## GaCrO₃ (R-3)
HSEsol results
volume of the unit cell (hexagonal axes): 282.6 Å³
number of atoms in the cell: 30

## Ti₄Mo₂Al₃C₃ (C2/c)
r²SCAN results
volume of the unit cell: 645.6 Å³
number of atoms in the cell: 48

## Al₃GaO₆ (R3)
WC results
volume of the unit cell (hexagonal axes): 268.5 Å³
number of formula units Z: 3

## Cd5S3Se2 (R3m)
LDA results
volume of the unit cell (hexagonal axes): 768.6 Å³
number of formula units Z: 3

## zinc-blende ZnTe
TPSS results
volume of the unit cell: 228.9 Å³
number of formula units Z: 4
volume per atom: 28.61 Å³

## SrSnO3 (R-3c)
rigid-ion Morse (force field) results
volume of the unit cell (hexagonal axes, Z = 6): 401.6 Å³

## MgHg₅Te₆ (R32)
r²SCAN results
volume of the unit cell (hexagonal axes, 36 atoms): 1289 Å³

## BaSr₃Ti₄O₁₂ (Im-3m)
r2SCAN+rVV10 results
volume of the unit cell (40 atoms): 482.8 Å³

## CaLa₂ThN₄ (I4/mmm)
r²SCAN results
volume of the unit cell (Z = 2): 284.4 Å³

## Nb3Sb (Pm-3n)
rSCAN results
volume of the unit cell: 148.6 Å³
number of atoms in the cell: 8

## Sc7Ge2Te2 (Imm2)
PBEsol results
volume of the unit cell (22 atoms): 475.9 Å³

## PuGe₃ (Pm-3m)
r²SCAN results
remark: not the ground state
volume of the unit cell: 77.30 Å³
number of atoms in the cell: 4

## Na₃BiO₄ (I-42m)
r²SCAN results
volume of the unit cell (16 atoms): 269.4 Å³

## 1T-platinum(IV) selenide
PBE+D3(BJ) results
volume of the unit cell (Z = 1): 59.20 Å³

## La2IBr5 (Cm)
SevenNet-l3i5+D3(BJ) (machine-learned potential) results
volume of the unit cell: 512.2 Å³
number of formula units Z: 2
volume per atom: 32.01 Å³

## CoPdCu₂N (P4/mmm)
PBEsol results
volume of the unit cell (5 atoms): 54.73 Å³
volume per atom: 10.95 Å³

## HfTaTe₄ (P2/m)
r2SCAN+D3(BJ) results
volume of the unit cell (6 atoms): 171.5 Å³
volume per atom: 28.58 Å³

## SrCa3Pt6Zn2 (R3m)
PBEsol results
volume of the unit cell (hexagonal axes): 660.1 Å³
number of formula units Z: 3

## CrSe (P63/mmc)
LAK results
volume of the unit cell: 77.96 Å³
number of atoms in the cell: 4
volume per atom: 19.49 Å³

## C₁₂H₂₆N₂O₁₀ (P-1)
r2SCAN+rVV10 results
volume of the unit cell (Z = 1): 392.5 Å³
volume per atom: 7.850 Å³

## WTaC₂ (P4/mmm)
PBE results
volume of the unit cell (4 atoms): 43.44 Å³

## TaWCo₆ (I4mm)
rSCAN results
volume of the unit cell (16 atoms): 184.5 Å³

## zinc monosulfide (I4/m)
SevenNet-l3i5 (machine-learned potential) results
volume of the unit cell (Z = 8): 385.5 Å³
volume per atom: 24.09 Å³

## Ba₂SrAl₂N₄ (P2/c)
r²SCAN results
volume of the unit cell (Z = 4): 614.5 Å³